r²SCAN+rVV10 run on BaTe2O4F2·H2O (C2/c) finished: unit cell volume = 694.6 Å³, number of atoms in the cell = 48, volume per atom = 14.47 Å³
r²SCAN run on Ni2Cu13 (P-1) finished: volume of the unit cell = 169.0 Å³, number of formula units Z = 1
GGA-PBEsol run on Ca2ScIO6 (R3) finished: conventional cell volume (hexagonal axes, Z = 3) = 391.9 Å³
r²SCAN run on MgAl2Zr7N11 (Cm) finished: unit cell volume = 1550 Å³, number of formula units Z = 6